## Sn<sub>2</sub>CaSrO<sub>6</sub> (space group Fm-3m, cubic)
PBE results
volume of the unit cell: 547.0 Å³
number of formula units Z: 4
volume per atom: 13.68 Å³